Computed values

According to r2SCAN meta-GGA, PbCu2O2 [C2/c] has a unit cell volume (Z = 4) of 300.6 Å³. According to r2SCAN meta-GGA, NbGeAs [P4/nmm] has a conventional cell volume (Z = 2) of 102.1 Å³ and a volume per atom of 17.02 Å³. At the AM05 level, MgRh2CuB [P4/mmm] shows a unit cell volume (5 atoms) of 64.23 Å³ and a volume per atom of 12.85 Å³. At the r2SCAN meta-GGA level, Fe5Co3NiPd [Cm] shows a unit cell volume (Z = 2) of 238.7 Å³ and a volume per atom of 11.94 Å³. According to r2SCAN meta-GGA, Fe2Pd [I4/mmm] has a unit cell volume (Z = 2) of 79.26 Å³. According to PET-OMat-S+D3(BJ) (machine-learned potential), AsSBr [P2_1/m] has a conventional cell volume (6 atoms) of 150.9 Å³ and a volume per atom of 25.15 Å³. At the r2SCAN meta-GGA level, Al2BiSe [R-3m] shows a cell volume (hexagonal axes) of 275.2 Å³ and a number of atoms in the cell of 12. At the r2SCAN meta-GGA level, Ba3SrMg2Te2O12 [R3m] shows a unit cell volume (hexagonal axes) of 793.2 Å³ and a number of atoms in the cell of 60.